Computed values

* strontium indium oxide SrIn2O4 in Pnma: PET-MAD-S 1.6+D3(BJ) (machine-learned potential) cell volume V 368.1 Å³, number of atoms in the cell 28
* SnHg2ZnS4 in I-42m: PET-OMAD-S (machine-learned potential) cell volume V (16 atoms) 401.4 Å³, volume per atom 25.09 Å³
* CuGe2Sb3 in Cc: DFT-r2SCAN cell volume V (Z = 4) 665.0 Å³
* chalcopyrite ZnGeAs2 in I-42d: BEEF-vdW cell volume V (16 atoms) 383.8 Å³
* ordered CdS0.75Se0.25 in P3m1: DFT-r2SCAN cell volume V 209.8 Å³, number of atoms in the cell 8
* trigonal Se in P3_121: PET-MAD-S 1.6 (machine-learned potential) cell volume V 93.72 Å³, number of atoms in the cell 3
* Na5PO4Te in P4/nmm: DFT-r2SCAN cell volume V 415.4 Å³, number of formula units Z 2
* ordered PbZr0.5Ti0.5O3 in P4mm: DFT-r2SCAN cell volume V (10 atoms) 137.9 Å³